First-principles data

- cubic Li2 Y1 Zr1 (Fm-3m): HISS unit-cell volume (Z = 4) 358.3 Å³
- orthorhombic Ge1 Si1 Te8 Zr2 (Pmmm): PET-OMat-S (machine-learned potential) unit-cell volume 387.0 Å³, number of formula units Z 1
- tetragonal Na1 Pt4 Si3 (P4/mmm): r2SCAN meta-GGA unit-cell volume 128.9 Å³, number of formula units Z 1, volume per atom 16.11 Å³
- NiInGe (F-43m): r2SCAN meta-GGA unit-cell volume 208.4 Å³, number of atoms in the cell 12
- monoclinic F2 P4 Sn1 (Pm): optB86b-vdW unit-cell volume 132.7 Å³, number of formula units Z 1, volume per atom 18.95 Å³
- TiW (Pmm2): PET-OMAD-S (machine-learned potential) unit-cell volume (Z = 4) 127.1 Å³
- trigonal Al1 C1 Ta1 Ti1 (P-3m1): DFT (PBEsol) unit-cell volume (8 atoms) 111.0 Å³, volume per atom 13.88 Å³
- orthorhombic Ga1 O1 (Imm2): r2SCAN meta-GGA unit-cell volume (8 atoms) 122.3 Å³
- hexagonal Eu1 Hg1 Pb1 (P6_3mc): MACE-MPA-0 (machine-learned potential) unit-cell volume 181.8 Å³, number of formula units Z 2, volume per atom 30.31 Å³
- orthorhombic Al1 Mg1 O4 Sc1 (Imma): r²SCAN+D3(BJ) unit-cell volume (Z = 4) 296.5 Å³
- rock-salt InP: PET-OMat-S (machine-learned potential) unit-cell volume (Z = 4) 169.8 Å³, volume per atom 21.22 Å³
- orthorhombic Hf3 In1 N1 (Cmcm): r2SCAN meta-GGA unit-cell volume (Z = 4) 353.8 Å³